According to hybrid DFT (HSE06), monoclinic Cl8Li2NpSc (space group No. 10) has a calculated E_gap of 2.69 eV.
According to hybrid DFT (HSE06), triclinic Co2Fe3O24P6Te (space group No. 1) has a calculated E_gap of 1.31 eV.
According to hybrid DFT (HSE06), tetragonal O5Ti4 (space group No. 87) (ε_biax = +2% in the (001) plane, all other strains zero) has a calculated E_gap of 0.00 eV.
According to hybrid DFT (HSE06), Sr5Nb5O17 (space group Pnnm) has a calculated E_gap of 0.00 eV.
At the HSEsol level, KLiCdSe2 (space group P3m1) (on the lattice of KLiCdS2) shows a calculated E_gap of 2.27 eV.
At the r2SCAN+U level, triclinic Ag7CuF12 (space group No. 2) shows a calculated E_gap of 0.18 eV.
At the mTASK level, trigonal ordered AlP0.5Sb0.5 (space group No. 156) shows a calculated E_gap of 1.82 eV.
According to r2SCANh, diamond-cubic germanium (r2SCAN-optimized structure) has a calculated E_gap of 0.80 eV.
According to r2SCAN+U+rVV10, monoclinic NiO6SnZr (space group No. 14) has a calculated E_gap of 0.00 eV.
At the DFT (LDA) level, MnRh2Al3 (space group P4/mmm) (+1.5% biaxial strain in the (001) plane, other dimensions held) shows a calculated E_gap of 0.00 eV.
At the hybrid DFT (HSE06) level, rhombohedral NOZr3 (space group No. 148) shows a calculated E_gap of 0.00 eV.
According to hybrid DFT (HSE06), KNa2Ba2H5Br2 (space group I4/mmm) has a calculated E_gap of 4.32 eV.
According to DFT-PBEsol, monoclinic ILaN2Th (space group No. 11) has a calculated E_gap of 2.00 eV.
At the hybrid DFT (HSE06) level, monoclinic Na2S2SbScSe2 (space group No. 10) shows a calculated E_gap of 1.80 eV.
According to DFT (r2SCAN), TiVB4 (space group P6/mmm) has a calculated E_gap of 0.00 eV.
According to r2SCAN+rVV10, triclinic C12H10Br2HgN2 (space group No. 2) has a calculated E_gap of 2.23 eV.
At the hybrid DFT (HSE06) level, tetragonal CdN2Si (space group No. 122) (under 20 GPa pressure) shows a calculated E_gap of 3.57 eV.
According to PBE0, CaMgSe2 (space group R-3m) has a calculated E_gap of 4.04 eV.
According to hybrid DFT (HSE06), orthorhombic BrH2I3Tl2 (space group No. 42) (-0.5% (001) biaxial strain) has a calculated E_gap of 2.87 eV.
At the r2SCAN+rVV10 level, monoclinic AlAuTe (space group No. 12) shows a calculated E_gap of 0.00 eV.
According to DFT (LDA), tetragonal Al2B3N5 (space group No. 119) (ε_biax = +2% in the (100) plane, all other strains zero) has a calculated E_gap of 2.35 eV.
At the hybrid DFT (HSE06) level, Na3PuSb2Se6 (space group C2/m) shows a calculated E_gap of 1.97 eV.
According to hybrid DFT (HSE06), monoclinic Ag2CeRb2Te4 (space group No. 12) has a calculated E_gap of 0.71 eV.
At the hybrid DFT (HSE06) level, orthorhombic CuLaO3 (space group No. 62) shows a calculated E_gap of 1.68 eV.
According to rev-vdW-DF2, orthorhombic Al2Cu (space group No. 47) has a calculated E_gap of 0.00 eV. Experiment gives Al2Cu (Al2Cu type, I4/mcm) a band gap of 0 eV (a metal, no gap).
At the hybrid DFT (HSE06) level, rhombohedral C7Mo3Si4 (space group No. 160) shows a calculated E_gap of 0.00 eV.
According to hybrid DFT (HSE06), Sr3LaMn2O8 (space group Amm2) has a calculated E_gap of 0.00 eV.
At the hybrid DFT (HSE06) level, monoclinic In2Si2O7 (indium pyrosilicate) (space group No. 12) shows a calculated E_gap of 4.72 eV.
At the hybrid DFT (HSE06) level, triclinic C18H14O (space group No. 2) shows a calculated E_gap of 2.56 eV.
At the hybrid DFT (HSE06) level, Ag2InGeSe4 (space group Pmn21) shows a calculated E_gap of 0.00 eV.
According to DFT-PBEsol, orthorhombic FeNb6W (space group No. 38) (fixed V6WFe cell) has a calculated E_gap of 0.00 eV.
At the PBEsol+D3(BJ) level, hexagonal Li2S (lithium sulphide) (space group No. 194) shows a calculated E_gap of 2.81 eV.